With r²SCAN, we obtain for orthorhombic Cs3AgSi4 (Pmmn) a cell volume per atom of 35.7 Å³ per atom.

Calculations on rhombohedral CaCP2 (R-3m) with LDA yield a cell volume per atom of 25.3 Å³ per atom.

Calculations on monoclinic NaLaCl4 (C2/c) with r2SCAN+rVV10 yield a cell volume per atom of 25.9 Å³ per atom.

Calculations on hexagonal MoPd5 (P-62m) with GGA-PBEsol yield a cell volume per atom of 14.5 Å³ per atom.